Computed values

Compound & Space group & Functional & Result \\
\hline
YAu$_{2}$Mg$_{2}$ & I4/mmm, no. 139 & DFT (PBEsol) & unit-cell volume (10 atoms) 209.3 Å³ \\
KNa$_{3}$Au$_{2}$Sb$_{2}$ & Pm, no. 6 & r²SCAN+rVV10 & unit-cell volume 217.5 Å³; number of formula units Z 1 \\
TaPt$_{8}$ & I4/mmm, no. 139 & r²SCAN+D3(BJ)-ATM & conventional cell volume (Z = 2) 276.2 Å³; volume per atom 15.34 Å³ \\
CsZnI3 & Cmc21 & HSE06 hybrid DFT & cell volume 987.5 Å³; number of atoms in the cell 20; volume per atom 49.37 Å³ \\